formula	space group	system	theory	remark	result
CsCl2 (cesium chloride)	I4/mmm, No. 139	-	r²SCAN+rVV10	-	formation energy -1.64 eV per atom
YZn4Ga2 intermetallic	Cmmm, No. 65	-	DFT (r2SCAN)	-	absorption of a small sphere in water (400 to 700 nm) 11 μm²/μm³; absorption of a small sphere in water (700 to 1350 nm) 4.9 μm²/μm³
MgZrRuPt	F-43m	-	DFT (r2SCAN)	-	interband ε2 (0.5 eV) 90; interband ε2 (0.75 eV) 71; interband ε2 (1 eV) 58; interband ε2 (1.25 eV) 41; interband ε2 (1.5 eV) 24; interband ε2 (2 eV) 17
W0.897Mo0.103S2	R3m, No. 160	chemically disordered alloy	hybrid DFT (HSE06)	-	theoretical band gap 1.59 eV
CaBr2·6H2O	P321, No. 150	N substituting for O, 3e site at (0.3, 0, 0), most favorable growth conditions for the defect	r²SCAN+rVV10 with HSE06 band edges	-	formation energy with Fermi level in mid gap 2.07 eV
XA-type Fe2CoSi	-	-	BLYP	-	spin moment of Fe 2.64 μB; spin moment of Co 1.05 μB
fluorite CaF2 (110)/antiperovskite K3OI (100) junction, lattice match 2	-	-	r²SCAN+rVV10	-	work of separation 0.866 J/m²; shortest distance across 2.22 Å; interface dipole 0.711 eV
Ru3WO8 (ruthenium tungsten oxide)	Immm, No. 71	-	SevenNet-l3i5 (machine-learned potential)	without LO-TO splitting	highest zone-center phonon frequency 733 cm⁻¹